Calculated properties

trigonal cadmium monosulfide (space group P3<sub>1</sub>21); PBE; cell volume (6 atoms): 139.3 Å³; volume per atom: 23.22 Å³
trigonal BaBiIO<sub>6</sub> (space group P312); r²SCAN; cell volume (9 atoms): 157.2 Å³; volume per atom: 17.47 Å³
MoN2 (space group P63/mmc); r2SCAN+rVV10; cell volume: 56.40 Å³; number of atoms in the cell: 6; volume per atom: 9.400 Å³
tetragonal Fe<sub>5</sub>B<sub>2</sub>Si (space group I4/mcm); r²SCAN; cell volume: 316.0 Å³; number of formula units Z: 4; volume per atom: 9.875 Å³
tetragonal Hf<sub>3</sub>TiO<sub>8</sub> (space group I-42m); MS-PBEl; cell volume: 262.8 Å³; number of atoms in the cell: 24
trigonal lead(II) metavanadate (space group P-31m); HSE06; cell volume (Z = 1): 114.2 Å³
cubic AgS (space group F-43m); LDA; cell volume (Z = 4): 168.4 Å³
Li3Pd2Ga4 (space group P-3m1); r²SCAN; cell volume: 127.4 Å³; number of atoms in the cell: 9; volume per atom: 14.15 Å³